Computed values

Within hybrid DFT (HSE06), niggliite (PtSn) (biaxially strained by +1.5% in the (0001) plane, cell otherwise fixed) (remark: without LO-TO splitting) is found to have a highest optical phonon frequency at Γ of 188 cm-1. Within DFT (r2SCAN), hexagonal PtPb is found to have a CIELAB lightness of 83, an a* coordinate in CIELAB color space of 1, a CIELAB yellow-blue coordinate b* of 6 and a chroma (C*_ab) of 6. Hole carriers in Ca4Ta2O9 in No. 165 was studied in HSE06 with spin–orbit coupling (remark: The holes are so heavy that they may hop rather than move in bands, which the calculation assumes), where its (PF/τ)_max (300 K) equals 5.5 ×10¹⁰ W/(m K² s). Within r2SCAN+rVV10, the point defect Mn_Fe in NaFeS2O8 in No. 12 (sublattice concentration 1/4) (remark: not the ground state; doubtful: it includes the strain energy of another functional's geometry) is found to have a substitution energy of -0.9 eV. a film of Cu2CdSnS4(001) (I-42m) on LiF(100) (Fm-3m) was studied in r2SCAN+rVV10 with HSE06 band edges, where its band offset VBM(Cu2CdSnS4) − VBM(LiF) equals 4.28 eV and its band offset CBM(Cu2CdSnS4) − CBM(LiF) equals -6.49 eV. Hole carriers in Ga3AsTe2Se in No. 8 was studied in HSE06 with spin–orbit coupling, where its maximum PF/τ at 300 K with a Seebeck coefficient of at least 100 μV/K in magnitude equals 4.5 ×10¹⁰ W/(m K² s). La2RhAgZn4 in No. 38 was studied in DFT (r2SCAN) (remark: elastically unstable), where its mass density equals 7.76 g/cm3. Ta6RuGa in No. 200 was studied in DFT (r2SCAN), where its plasma frequency equals 4.03 eV, its Fermi velocity v_F (rms) equals 4.32 ×10⁵ m/s and its ρ·λ equals 13.5 ×10⁻¹⁶ Ω m². Within DFT (PBEsol), NiPd2Fe in No. 123 ((001)-plane biaxial strain: +2%) is found to have a magnetization M of 1.1 μB per atom. KSbH2Br8 in P-1 was studied in r2SCAN+rVV10, where its minimum hydrogen–bromine bond distance d_min equals 1.45 Å, its minimum antimony–bromine bond distance d_min equals 2.57 Å and its minimum potassium–bromine bond distance d_min equals 3.26 Å. BeSiP2 in No. 122 was studied in DFT (r2SCAN), where its mean onsite force constant of the beryllium atoms equals 147 N/m, its mean onsite force constant of the silicon atoms equals 263 N/m and its mean onsite force constant of the phosphorus atoms equals 227 N/m. Within r2SCAN+rVV10, amorphous Si0.62Al0.22Ca0.16O1.73 (remark: a learned potential made the glass; this method failed its lab check; its conductivities tend to be low) is found to have an AF thermal conductivity at 300 K of 0.925 W/(m K) and a thermal diffusivity (300 K) of 0.481 mm²/s. LaNiP in No. 194 was studied in DFT (r2SCAN), where its energy below which phonons contribute half of the electrical resistivity at 77 K equals 14 meV. Within hybrid DFT (HSE06), NbIrCo in No. 194 (pressure: 8 GPa) is found to have a mean density of states in a window of roughly ±0.2 eV centred on E_F of 0.498 states/eV per atom. Within r2SCAN+D3(BJ), Mg2SiS4 in No. 227 is found to have a minimum optical phonon frequency ω_min at the Γ point (imaginary modes negative) of 114.5 cm-1, an average high-frequency dielectric constant of 5.289, a long-wavelength refractive index n_∞ averaged over polarisation directions of 2.300 and a birefringence (n_e − n_o) of 0.000. Be2SrAs2 in No. 164 was studied in PET-MAD-S 1.6 (machine-learned potential) (remark: without LO-TO splitting), where its highest optical phonon frequency at Γ equals 472 cm-1. When CrB (Cmcm) is measured, the band gap is 0 eV (orthorhombic, Bf type, metallic, no gap). orthorhombic CrB was studied in DFT (r2SCAN), where its calculated VBM–CBM gap equals 0.0 eV. Within DFT (r2SCAN), ZrCuZn3 in No. 11 is found to have a CIELAB lightness of 76, an a* coordinate in CIELAB color space of 3, a CIELAB yellow-blue coordinate b* of 3 and a chroma (C*_ab) of 4. Within hybrid DFT (HSE06), Cu2Br3 in No. 44 is found to have a calculated VBM–CBM gap of 0.0 eV. Electron transport in Ag2O3 in No. 43 was studied in HSE06 with spin–orbit coupling, where its Seebeck coefficient at 300 K and a carrier concentration of 1e+18 cm⁻³ equals -573 μV K⁻¹, its Seebeck coefficient at 300 K and a carrier concentration of 1e+19 cm⁻³ equals -377 μV K⁻¹, its Seebeck coefficient at 300 K and a carrier concentration of 1e+20 cm⁻³ equals -195 μV K⁻¹ and its Seebeck coefficient at 300 K and a carrier concentration of 1e+21 cm⁻³ equals -56 μV K⁻¹. Within DFT (r2SCAN), NbFeGe in No. 129 is found to have an EFG tensor eigenvalue V_zz for Nb of -3.24 ×10²¹ V/m², a quadrupole asymmetry parameter for niobium of 0.00, a magnitude of the Nb quadrupole coupling constant of 25.1 MHz, a highest Nb NQR frequency of 4.18 MHz, an EFG tensor eigenvalue V_zz for Fe of 3.40 ×10²¹ V/m² and a quadrupole asymmetry parameter for iron of 0.00. Paired Er-on-Mn and Mn-on-Er antisites in ErMn12 in No. 119 (charge: 0) was studied in DFT (r2SCAN), where its ΔE for site exchange of a nearby atom pair equals 2.59 eV. Within r2SCAN with HSE06 band edges, the point defect Li_Zn in Y2ZnS4 in No. 62 (remark: further charges may be stable) is found to have a photoluminescence linewidth at 300 K for recombination of a conduction-band electron with the defect in charge state 0 of 0.43 eV. A statistically disordered mixed crystal of Mg1.476Mn0.524Si in No. 225 was studied in hybrid DFT (HSE06), where its calculated VBM–CBM gap equals 0.3 eV.